intermetallic Hf₂TaAu (P4/mmm)
functional: DFT (r2SCAN)
DOS near E_F (about ±0.2 eV): 0.824 states/eV per atom
average Fermi velocity: 4.236 10⁵ m/s
orientationally averaged unscreened plasma frequency: 4.917 eV
basal-plane Drude plasma energy ħω_p: 5.433 eV
c-axis Drude plasma frequency: 3.672 eV
bulk resistivity × MFP, c direction: 15.64 10⁻¹⁶ Ω m²

SrCl₂(110)/InSe(0001) [P6₃/mmc] interface
functional: r²SCAN+rVV10
ideal work of separation: 0.25 J m-2
shortest interatomic distance across the interface: 3.33 Å
interfacial dipole: -0.08 eV

RaMnSbF (P4/nmm)
functional: hybrid DFT (HSE06)
computed band-gap energy: 1.63 eV

Cs5Au2OI (Immm)
functional: hybrid DFT (HSE06)
computed minimum direct band gap: 2.00 eV
bandgap calculated with spin–orbit coupling (SOC): 1.94 eV
computed SOC-corrected minimum direct gap: 1.94 eV

substitutional Mn on the Al or In site at the In₀.₅Al₀.₅As/InP(001) heterointerface, 1.43×10¹⁴ per cm²
functional: DFT (r2SCAN)
energy at the In site in bulk InP relative to the main interface site: 0.03 eV
energy at the In site in the seventh atomic layer of InP relative to the main interface site: 0.03 eV
solute energy measured from the principal interface site (substitutional for In, third InP atomic plane): 0.00 eV
ΔE vs. main interface site (In site, InP atomic layer 1): 0.01 eV
energy at the Al site in the second atomic layer of In₀.₅Al₀.₅As relative to the main interface site: 0.03 eV
energy at the In site in bulk In₀.₅Al₀.₅As relative to the main interface site: 0.10 eV

calcium cobalt nickel germanide Ca₂CoNi₃Ge₄ (P-4m2)
functional: DFT (r2SCAN)
largest spin magnetic moment in an atom-centered sphere: 1.30 μ_B

SrEuI₂F₂ (P4mm)
functional: r²SCAN+rVV10
magnetic moment on the europium atom: 6.77 μ_B

Pbca PdSe2(001) on F-43m CdSe(110)
functional: r²SCAN+rVV10
ideal work of separation: 0.265 J m-2
shortest interatomic distance across the interface: 3.08 Å
interfacial dipole: -0.150 eV

barium nickel arsenide BaNiAs₂ (Fmm2)
functional: DFT (r2SCAN)
R(450 nm): 37 %
R(550 nm): 36 %
R(633 nm): 41 %
R(650 nm): 41 %

ordered Cd₀.₅Zn₀.₅Se (R3m), point defect v_Zn×, Zn-rich
functional: r²SCAN+rVV10
defect formation energy: 3.47 eV

pyrochlore Sc2Si2O7 (Fd-3m), Zr on Sc's site
functional: r²SCAN with HSE06 band edges
no. of unpaired e⁻ (charge +1): 0.00
no. of unpaired e⁻ (charge 0): 1
no. of unpaired e⁻ (charge -1): 2

Cd5Hg3S8 (P3m1), P3m1 order with 12% unlike pairs
functional: hybrid DFT (HSE06)
remark: doubtful: it includes the strain energy of another functional's geometry
energy per atom referenced to the P3m1-ordered phase with 25% unlike pairs: -0.467 meV/atom